Simulation summary

[r²SCAN] Ta2RhPt (P4/mmm): interband imaginary permittivity ε″ at 0.5 eV = 21, interband imaginary permittivity ε″ at 0.75 eV = 15, interband imaginary permittivity ε″ at 1 eV = 20, interband imaginary permittivity ε″ at 1.25 eV = 20, interband imaginary permittivity ε″ at 1.5 eV = 22, interband imaginary permittivity ε″ at 2 eV = 32
[r²SCAN] glassy SiBaON (34.1 at.% Si, 8.5 at.% Ba, 18.3 at.% O and 39 at.% N) (remark: a learned potential made the glass): zero-frequency dielectric constant = 9.521
[r²SCAN+U] MnLiF3 (R-3, No. 148): B0 = 65 GPa
[r²SCAN] SrMgAu10 (Pmmm): interband imaginary permittivity ε″ at 0.5 eV = 97, interband imaginary permittivity ε″ at 0.75 eV = 40, interband imaginary permittivity ε″ at 1 eV = 21, interband imaginary permittivity ε″ at 1.25 eV = 14, interband imaginary permittivity ε″ at 1.5 eV = 12, interband imaginary permittivity ε″ at 2 eV = 12
[r²SCAN] CrMn2GeS6 (R3, No. 146): average on-site force constant of Mn = 126 N/m, average on-site force constant of Cr = 160 N/m, average on-site force constant of Ge = 85 N/m, average on-site force constant of S = 108 N/m
[r²SCAN with HSE06 band edges] Al2Se3 (Cc, No. 9), point defect Va_Al, Wyckoff position 4a at (0.16, 0.4, 0.49), chemical potentials most favourable to the defect (remark: further charges may be stable): defect formation energy of the +3 charge state for EF at the valence band edge = 1.99 eV, defect formation energy of the +2 charge state for EF at the valence band edge = 1.57 eV, defect formation energy of the +1 charge state for EF at the valence band edge = 1.64 eV, defect formation energy of the 0 charge state for EF at the valence band edge = 1.99 eV, defect formation energy of the -1 charge state for EF at the valence band edge = 2.26 eV, defect formation energy of the -2 charge state for EF at the valence band edge = 3.79 eV
[r²SCAN+rVV10] MgAcGeBr (R-3m, No. 166): effective mass of electrons = 0.56 m_e
[r²SCAN] TiIn2MgO6 (R3, No. 146): centre of the most intense infrared absorption band = 407 cm⁻¹, integrated intensity of the strongest infrared absorption band = 2322 km/mol, ΣI_IR = 9747 km/mol, max. polar LO freq. = 707 cm⁻¹